LiGa2BrCl6 (space group #43) | TASK | calculated band gap 5.86 eV
Lu (space group P63/mmc) | DFT (r2SCAN) | resistivity times mean free path, ρλ (in the basal plane) 15.37 10⁻¹⁶ Ω m² | resistivity times mean free path, ρλ (along c) 6.072 10⁻¹⁶ Ω m²
L12 Pt3In, under biaxial strain of -1% in the (001) plane | DFT (PBEsol) | resistivity times mean free path, ρλ (in the basal plane) 9.155 10⁻¹⁶ Ω m² | resistivity times mean free path, ρλ (along c) 9.849 10⁻¹⁶ Ω m² | energy relative to the unstrained cell 2.794 meV/atom | mean in-plane stress, positive in tension -2.838 GPa
fcc aluminum | DFT (PBEsol) | lattice constant a 4.015 Å | density 2.768 g/cm³ | mean distance to the nearest neighbour 2.839 Å [measured: a = 4.05 Å (298 K, 99.996% purity), density = 2.7 g/cm³ (cubic, 293 K)]
K4ZnBeO4 (space group #23) | DFT (r2SCAN) | volume 15.3 Å³ per atom
SrCaAl2O6 (space group #123), uniaxial strain ∥ [001]: -0.75% | LDA (VWN) | calculated band gap 0.00 eV
wurtzite gallium(III) nitride (space group #186), under biaxial strain of -0.8% in the (11-20) plane | DFT (PBEsol) | lowest optical phonon at the zone centre (negative if imaginary) 134.9 cm⁻¹ | mean electronic relative permittivity 5.790 | long-wavelength refractive index (mean over directions) 2.406 [measured: unstrained GaN (hexagonal, P63mc): electronic permittivity = 5.35 (298 K); unstrained GaN (wurtzite, P63mc): refractive index = 2.29 (at 1240 nm)]
beta-Sn (space group I41/amd), +4.5% biaxial strain in the (001) plane, other dimensions held | DFT (PBE) | density of states within about 0.2 eV of the Fermi level 0.570 states/eV per atom | mean Fermi velocity 11.67 10⁵ m/s | energy relative to the unstrained cell 35.05 meV/atom | mean in-plane stress, positive in tension 3.905 GPa | Drude plasma energy (mean over directions) 8.636 eV | Drude plasma energy (in the basal plane) 9.010 eV